Crystal, Symmetry, Method, Remark, Result
VFePtPd, "I4̄m2, No. 119", DFT-r2SCAN, doubtful, cell volume V 112.6 Å³; number of formula units Z 2
ordered AlP₀.₇₅Sb₀.₂₅, "Amm2, No. 38", GFN1-xTB (tight binding), -, cell volume V 353.3 Å³; number of atoms in the cell 16; volume per atom 22.08 Å³
PbSi₄GeC₄, "Cm, No. 8", PET-OMat-S (machine-learned potential), -, unit cell volume 273.9 Å³; number of formula units Z 2
K₃PbTi₂(CN₂)₆, "R3, No. 146", DFT-r2SCAN, -, "conventional cell volume (hexagonal axes, 72 atoms) 1049 Å³"
Mo₃ReS₈, "Imm2, No. 44", DFT (LDA), -, volume of the conventional unit cell (Z = 2) 399.8 Å³
CrMn2Pd, Fm-3m, DFT (LDA), doubtful, unit-cell volume 194.2 Å³; number of atoms in the cell 16
Li₂₆YAu₂₇, "Pm3̄m, No. 221", DFT-r2SCAN, -, unit cell volume 826.2 Å³; number of formula units Z 1; volume per atom 15.30 Å³
Nb₂Mg, "I4/mmm, No. 139", PET-OMAD-S (machine-learned potential), -, cell volume V (Z = 2) 113.0 Å³